Calculated properties

crystal; space group; theory; nearest-neighbor distance averaged over Bi atoms [Å]
monoclinic HBiS2; C2/m; rVV10; 2.764